Computed values

Within r2SCAN meta-GGA, LiCl [P42/mnm] is found to have a volume of the conventional unit cell of 170.2 Å³ and a number of formula units Z of 4.